barium hexahydroxocuprate(II) (Ba2Cu(OH)6) (space group P2_1/c, monoclinic) / DFT (r2SCAN) / elastic tensor component C11 75.7 GPa / elastic tensor component C12 40.9 GPa / elastic tensor component C13 28.7 GPa / elastic tensor component C22 81.8 GPa / elastic tensor component C23 42.2 GPa / elastic tensor component C33 86.3 GPa